[PET-OMat-S (machine-learned potential)] cubic AsTi [Fm-3m]: unit cell volume = 140.1 Å³, number of atoms in the cell = 8
[HSE06+D3] monoclinic PS [C2/m]: unit cell volume = 167.4 Å³, number of formula units Z = 4